At the r²SCAN level, Ag₅ScF₈ (silver scandium fluoride) in C2 shows a NLO coefficient d_powder of 3.42 pm/V, a largest nonlinear optical coefficient d with fundamental and second harmonic polarised in the same direction of 5.61 pm/V and a Miller's delta of 0.329 pm/V. According to r²SCAN, La₃Au₃Sb₄ (lanthanum gold antimonide) in I-43d has a NLO coefficient d_powder of 23.9 pm/V, a largest nonlinear optical coefficient d with fundamental and second harmonic polarised in the same direction of 32.7 pm/V, an index of refraction of 4.756 and a Miller's delta of 0.002 pm/V. According to r²SCAN, RbZnBe₃F₉ (rubidium zinc beryllium fluoride) in P-6c2 has a NLO coefficient d_powder of 0.05 pm/V, a largest nonlinear optical coefficient d with fundamental and second harmonic polarised in the same direction of 0.07 pm/V and a Miller's delta of 0.068 pm/V. At the r²SCAN level, Sr4BiSbO in I4mm shows a NLO coefficient d_powder of 7.48 pm/V, a largest nonlinear optical coefficient d with fundamental and second harmonic polarised in the same direction of 9.76 pm/V and a Miller's delta of 0.026 pm/V. At the r²SCAN level, Zn₄BeS₅ (zinc beryllium sulfide) in I-4m2 shows a NLO coefficient d_powder of 6.48 pm/V, a largest nonlinear optical coefficient d with fundamental and second harmonic polarised in the same direction of 8.86 pm/V and a Miller's delta of 0.079 pm/V.